Computed values

formula; space group; method; result
Mn3Ir3Sn2; No. 99; DFT-PBE; "volume of the conventional unit cell (8 atoms) 126.4 Å³; volume per atom 15.79 Å³"
Bi3O4Br2; No. 65; r2SCAN+rVV10; "volume of the conventional unit cell 661.3 Å³; number of atoms in the cell 36"